{"formula": "Li2B(001) surface", "sg": "Cmcm, orthorhombic", "xc": "r2SCAN+rVV10", "surface energy [J/m²]": 0.51}
{"formula": "Ca3ZnO4(0001) surface", "sg": "R-3c, rhombohedral", "xc": "DFT (r2SCAN)", "surface energy [J/m²]": 0.67}
{"formula": "ScTi2Ga4(100) surface", "sg": "I4/mmm, tetragonal", "case": "top layer 2 Ga, then ScTi2", "xc": "DFT (r2SCAN)", "surface energy [J/m²]": 1.78}
{"formula": "Ba2Ga3Ge", "sg": "P-6m2", "case": "(11-24) surface", "xc": "r2SCAN+rVV10", "surface energy [J/m²]": 0.84}
{"formula": "K4UO2(PO4)2(100) surface", "sg": "P42/nmc, tetragonal", "xc": "DFT (r2SCAN)", "surface energy [J/m²]": 0.61}
{"formula": "Sm2MgPtO6", "sg": "P21/c", "case": "(11-3) surface", "xc": "DFT (r2SCAN)", "surface energy [J/m²]": 1.70}
{"formula": "NaScGe2O6(001) surface", "sg": "C2/c, monoclinic", "case": "thickness t = 8.0 Å", "xc": "MACE-MPA-0 (machine-learned potential)", "surface energy [J/m²]": 1.13}
{"formula": "α-pentatantalum trisilicide(310) surface", "xc": "DFT (r2SCAN)", "surface energy [J/m²]": 2.74}
{"formula": "Ba3NF3(010) surface", "sg": "P21/m, monoclinic", "case": "thickness t = 10.0 Å", "xc": "PET-MAD-S 1.6 (machine-learned potential)", "surface energy [J/m²]": 0.59}
{"formula": "NdCo9Si4(001) surface", "sg": "I4/mcm, tetragonal", "xc": "DFT (r2SCAN)", "surface energy [J/m²]": 2.30}
{"formula": "YPdGa2", "sg": "Cmcm", "case": "(010) surface", "xc": "r2SCAN+rVV10", "surface energy [J/m²]": 1.43}
{"formula": "CuGeSiP3(20-1) surface", "sg": "Cm, monoclinic", "xc": "DFT (PBEsol)", "surface energy [J/m²]": 0.81}
{"formula": "Sr4CeO6(21-31) surface", "sg": "R-3c, rhombohedral", "xc": "DFT (r2SCAN)", "surface energy [J/m²]": 0.84}
{"formula": "Sc2Zr2O7(111) surface", "sg": "C2/m, monoclinic", "case": "top layer O, then O and Sc", "xc": "DFT (r2SCAN)", "surface energy [J/m²]": 0.91}
{"formula": "Y4Rh3PtSbTe3(10-11) surface", "sg": "R3m, rhombohedral", "xc": "r2SCAN+rVV10", "remark": "may be polar", "surface energy [J/m²]": 1.28}
{"formula": "ZnPdGaO4(001) surface", "sg": "C2/m, monoclinic", "case": "top layer a half layer of Ga, then Zn", "xc": "DFT (r2SCAN)", "surface energy [J/m²]": 1.32}
{"formula": "GaTi4SbO12(101) surface", "sg": "P2/m, monoclinic", "xc": "DFT (r2SCAN)", "surface energy [J/m²]": 0.74}
{"formula": "ScVB4(11-24) surface", "sg": "P6/mmm, hexagonal", "xc": "DFT (r2SCAN)", "surface energy [J/m²]": 2.94}
{"formula": "potassium iodide(100) surface", "sg": "Fm-3m, cubic", "lab value": "KI (Fm-3m): surface energy 0.139 J/m² ((001) face, extrapolated to 0 K, cleavage or contact angle)", "xc": "DFT (r2SCAN)", "surface energy [J/m²]": 0.11}
{"formula": "ZrTa2S6(001) surface", "sg": "C2/m, monoclinic", "xc": "r2SCAN+rVV10", "surface energy [J/m²]": 0.19}
{"formula": "Fe9Al2B9(010) surface", "sg": "Cmcm, orthorhombic", "xc": "DFT (r2SCAN)", "surface energy [J/m²]": 2.35}
{"formula": "Rh3Bi2Se2", "sg": "C2/m", "case": "(001) surface, ending in 2 Se over RhBi", "xc": "DFT (r2SCAN)", "surface energy [J/m²]": 0.16}
{"formula": "Al2Sn2O7", "sg": "C2/c", "case": "(11-2) surface", "xc": "DFT (r2SCAN)", "surface energy [J/m²]": 1.17}
{"formula": "GdYH2O2(110) surface", "sg": "Pmc21, orthorhombic", "xc": "DFT (r2SCAN)", "surface energy [J/m²]": 0.79}